crystal & symmetry & theory & result \\
\hline
GaAtBr & P1 & r2SCAN+rVV10 & energy above the ground-state hull 14 meV atom⁻¹; mass density 5.12 g/cm^3; formation energy with SOC -0.514 eV/atom \\
CaMnIn2Cl6 & R-3 & r2SCAN+U+rVV10 & energy above the ground-state hull 27 meV atom⁻¹; mass density 3.33 g/cm^3 \\